Simulation summary

| Crystal | Symmetry | System | Theory | Result |
|---|---|---|---|---|
| La3Rh6Bi5 | Pmmn | - | r2SCAN meta-GGA | V/N 23.1 Å3/atom |
| η-Nb3Fe3N | - | double counting: fixed, bands: pbesol, kelvin: 600 | PBEsol+DMFT at 600 K with a fixed double counting | share of the density of states projected onto magnetic ions at the poorer gap edge in dynamical mean-field theory (0 if there is no gap or a wide band sets it) 0.00 % |